| Crystal | Symmetry | Theory | Result |
|---|---|---|---|
| Zn6Ga2Al | #12 | r²SCAN | magnitude of e²qQ/h at the Al site 5.33 MHz; position of the highest-frequency peak in the aluminum NQR spectrum 1.58 MHz |
| TlSe-type KInS2 | - | r²SCAN | magnitude of e²qQ/h at the In site 120 MHz; position of the highest-frequency peak in the indium NQR spectrum 20.1 MHz; EFG V_zz (S) -9.94 ×10²¹ V/m²; S quadrupolar asymmetry parameter η_Q 0.54; magnitude of e²qQ/h at the S site 16.7 MHz; position of the highest-frequency peak in the sulfur NQR spectrum 8.73 MHz |
| ZrCoNi2 | #123 | r²SCAN | magnitude of e²qQ/h at the Co site 9.89 MHz; position of the highest-frequency peak in the cobalt NQR spectrum 2.12 MHz; EFG V_zz (Ni) -1.67 ×10²¹ V/m²; Ni quadrupolar asymmetry parameter η_Q 0.68; magnitude of e²qQ/h at the Ni site 6.54 MHz; position of the highest-frequency peak in the nickel NQR spectrum 3.51 MHz |
| ZrPd9Ga2 | #123 | r²SCAN | magnitude of e²qQ/h at the Ga site 0.550 MHz; position of the highest-frequency peak in the gallium NQR spectrum 0.275 MHz |
| CaMgSe2 | #63 | r²SCAN+rVV10 | magnitude of e²qQ/h at the Mg site 6.57 MHz; position of the highest-frequency peak in the magnesium NQR spectrum 1.97 MHz |
| V2MnPd8 | #12 | r²SCAN | magnitude of e²qQ/h at the Mn site 10.2 MHz; position of the highest-frequency peak in the manganese NQR spectrum 2.95 MHz |
| Mg2Pd2Sn | P4/mbm | r²SCAN | magnitude of e²qQ/h at the Pd site 40.9 MHz; position of the highest-frequency peak in the palladium NQR spectrum 12.3 MHz; EFG V_zz (Sn) 15.5 ×10²¹ V/m²; Sn quadrupolar asymmetry parameter η_Q 0.00 |
| Ca2Ni6SiP | R-3m | r²SCAN | magnitude of e²qQ/h at the Ni site 8.36 MHz; position of the highest-frequency peak in the nickel NQR spectrum 4.79 MHz; EFG V_zz (Si) -5.53 ×10²¹ V/m²; Si quadrupolar asymmetry parameter η_Q 0.00; EFG V_zz (P) 3.03 ×10²¹ V/m²; P quadrupolar asymmetry parameter η_Q 0.00 |
| CaMnSi | #129 | r²SCAN+rVV10 | magnitude of e²qQ/h at the Mn site 13.1 MHz; position of the highest-frequency peak in the manganese NQR spectrum 3.92 MHz; EFG V_zz (Si) 0.58 ×10²¹ V/m²; Si quadrupolar asymmetry parameter η_Q 0.00 |
| LaNi4Cu | #65 | r²SCAN | magnitude of e²qQ/h at the Cu site 30.9 MHz; position of the highest-frequency peak in the copper NQR spectrum 17.5 MHz |
| ScRhIn4Ga | #123 | r²SCAN | magnitude of e²qQ/h at the Ga site 12.6 MHz; position of the highest-frequency peak in the gallium NQR spectrum 6.28 MHz |
| LaMg2H7 | #92 | r²SCAN | magnitude of e²qQ/h at the Mg site 2.39 MHz; position of the highest-frequency peak in the magnesium NQR spectrum 0.657 MHz |
| Ba2InBiSb | P21/m | r²SCAN+rVV10 | magnitude of e²qQ/h at the Bi site 540 MHz; position of the highest-frequency peak in the bismuth NQR spectrum 83.4 MHz; EFG V_zz (Sb) 21.0 ×10²¹ V/m²; Sb quadrupolar asymmetry parameter η_Q 0.04; magnitude of e²qQ/h at the Sb site 276 MHz; position of the highest-frequency peak in the antimony NQR spectrum 82.7 MHz |
| TlAgBiBr6 | #163 | r²SCAN+rVV10 | magnitude of e²qQ/h at the Bi site 25.9 MHz; position of the highest-frequency peak in the bismuth NQR spectrum 4.32 MHz; EFG V_zz (Br) -25.3 ×10²¹ V/m²; Br quadrupolar asymmetry parameter η_Q 0.65; magnitude of e²qQ/h at the Br site 189 MHz; position of the highest-frequency peak in the bromine NQR spectrum 101 MHz |
| NbGeSb | #129 | r²SCAN | magnitude of e²qQ/h at the Ge site 65.0 MHz; position of the highest-frequency peak in the germanium NQR spectrum 10.8 MHz; EFG V_zz (Sb) 3.93 ×10²¹ V/m²; Sb quadrupolar asymmetry parameter η_Q 0.00; magnitude of e²qQ/h at the Sb site 51.5 MHz; position of the highest-frequency peak in the antimony NQR spectrum 15.5 MHz |
| TiMoF6 | #12 | r²SCAN+U | magnitude of e²qQ/h at the Mo site 2.03 MHz; position of the highest-frequency peak in the molybdenum NQR spectrum 0.610 MHz |
| ScPd14In | #123 | r²SCAN | magnitude of e²qQ/h at the In site 7.52 MHz; position of the highest-frequency peak in the indium NQR spectrum 1.25 MHz |
| Nb2NiRh | I4/mmm | r²SCAN | magnitude of e²qQ/h at the Ni site 2.87 MHz; position of the highest-frequency peak in the nickel NQR spectrum 1.44 MHz; EFG V_zz (Rh) -0.31 ×10²¹ V/m²; Rh quadrupolar asymmetry parameter η_Q 0.00 |
| Ba2LuInS5 | #36 | r²SCAN+rVV10 | magnitude of e²qQ/h at the In site 220 MHz; position of the highest-frequency peak in the indium NQR spectrum 34.9 MHz |
| Sc3MgN | #11 | r²SCAN | magnitude of e²qQ/h at the N site 0.172 MHz; position of the highest-frequency peak in the nitrogen NQR spectrum 0.129 MHz |
| Sr4CoRe2O12 | #166 | r²SCAN+U | magnitude of e²qQ/h at the Re site 181 MHz; position of the highest-frequency peak in the rhenium NQR spectrum 54.3 MHz |
| anatase HfO2 | #141 | r²SCAN | magnitude of e²qQ/h at the O site 0.357 MHz; position of the highest-frequency peak in the oxygen NQR spectrum 0.101 MHz |
| NbMn2P12 | #15 | r²SCAN | magnitude of e²qQ/h at the Mn site 39.4 MHz; position of the highest-frequency peak in the manganese NQR spectrum 10.5 MHz |
| RbTi2(PO4)3 | R-3c | r²SCAN | magnitude of e²qQ/h at the Ti site 4.65 MHz; position of the highest-frequency peak in the titanium NQR spectrum 0.995 MHz; EFG V_zz (P) -0.76 ×10²¹ V/m²; P quadrupolar asymmetry parameter η_Q 0.62 |
| Rb2CrAgH6 | #164 | r²SCAN | magnitude of e²qQ/h at the Cr site 0.369 MHz; position of the highest-frequency peak in the chromium NQR spectrum 0.185 MHz; EFG V_zz (Ag) -13.3 ×10²¹ V/m²; Ag quadrupolar asymmetry parameter η_Q 0.00; EFG V_zz (H) 0.55 ×10²¹ V/m²; H quadrupolar asymmetry parameter η_Q 0.20 |
| PdGeBi | #12 | r²SCAN | magnitude of e²qQ/h at the Ge site 9.71 MHz; position of the highest-frequency peak in the germanium NQR spectrum 1.52 MHz; EFG V_zz (Bi) 18.4 ×10²¹ V/m²; Bi quadrupolar asymmetry parameter η_Q 0.07; magnitude of e²qQ/h at the Bi site 188 MHz; position of the highest-frequency peak in the bismuth NQR spectrum 31.3 MHz |
| ScRhGa | #189 | r²SCAN | magnitude of e²qQ/h at the Ga site 7.69 MHz; position of the highest-frequency peak in the gallium NQR spectrum 4.19 MHz |
| BaCdGaF7 | #15 | r²SCAN | magnitude of e²qQ/h at the Ga site 9.08 MHz; position of the highest-frequency peak in the gallium NQR spectrum 5.02 MHz |
| BiGaAlSe4 | #126 | r²SCAN+rVV10 | magnitude of e²qQ/h at the Ga site 6.88 MHz; position of the highest-frequency peak in the gallium NQR spectrum 3.48 MHz; EFG V_zz (Al) -0.60 ×10²¹ V/m²; Al quadrupolar asymmetry parameter η_Q 0.00; magnitude of e²qQ/h at the Al site 2.14 MHz; position of the highest-frequency peak in the aluminum NQR spectrum 0.641 MHz |
| Na2Li2PbO4 | C2/m | r²SCAN | magnitude of e²qQ/h at the Li site 0.106 MHz; position of the highest-frequency peak in the lithium NQR spectrum 0.056 MHz; EFG V_zz (Pb) -23.0 ×10²¹ V/m²; Pb quadrupolar asymmetry parameter η_Q 0.49 |
| Li6CoOF6 | #12 | r²SCAN+U | magnitude of e²qQ/h at the O site 3.70 MHz; position of the highest-frequency peak in the oxygen NQR spectrum 1.11 MHz |
| Ba2GeSbAs | P21/m | r²SCAN+rVV10 | magnitude of e²qQ/h at the Sb site 367 MHz; position of the highest-frequency peak in the antimony NQR spectrum 98.6 MHz; EFG V_zz (As) 17.1 ×10²¹ V/m²; As quadrupolar asymmetry parameter η_Q 0.28; magnitude of e²qQ/h at the As site 129 MHz; position of the highest-frequency peak in the arsenic NQR spectrum 65.2 MHz |